| crystal | symmetry | case | theory | result |
|---|---|---|---|---|
| Y$_{2}$CoPt$_{3}$Ge$_{4}$ | P$\bar{4}$m2 | - | r²SCAN | elastic stiffness C11 181 GPa; elastic stiffness C12 97.6 GPa; elastic stiffness C13 130 GPa; elastic stiffness C33 183 GPa; elastic stiffness C44 49.8 GPa; elastic stiffness C66 40.3 GPa |
| CAuClSe | Cmcm | under biaxial strain of -1.5% in the (010) plane, other dimensions fixed | HSE06+D3 | mean NN distance 1.856 Å; shortest center-to-vertex distance in the Au coordination polyhedron 1.883 Å; largest Au–ligand distance in the first coordination shell 1.883 Å |